Calculated properties

formula  symmetry  theory  result
chalcopyrite magnesium silicon phosphide  -  PBE+D3  cell volume (Z = 4) 333.2 Å³
TiO2  P3221  PET-MAD-S 1.6 (machine-learned potential)  volume of the unit cell (9 atoms) 177.7 Å³
AgGa₅S₈  F4̄3m, no. 216  DFT (r2SCAN)  cell volume V 1079 Å³; number of atoms in the cell 56; volume per atom 19.27 Å³
CaFePtSi₂  I4̄m2, no. 119  DFT (r2SCAN)  cell volume 161.8 Å³; number of atoms in the cell 10; volume per atom 16.18 Å³
titanium monoselenide (TiSe)  Pnma, no. 62  DFT (PBEsol)  cell volume V 134.7 Å³; number of atoms in the cell 8; volume per atom 16.83 Å³
NbAl  P4/mmm  SevenNet-l3i5 (machine-learned potential)  unit cell volume 33.70 Å³; number of formula units Z 1
scandium monotelluride (ScTe)  Fm3̄m, no. 225  PET-OMat-S (machine-learned potential)  volume of the unit cell (8 atoms) 205.0 Å³; volume per atom 25.63 Å³
STaTe  P3̄m1, no. 164  optB86b-vdW  unit-cell volume (Z = 2) 139.7 Å³